Computed values

compound; space group; theory; remark; E_mix (ref. CaAl2O4 and CaIn2O4, both P21/m) [meV/atom]
In3AlCa2O8; No. 6; HSE; doubtful: the cell and its end members may not have kept one structure; 37.21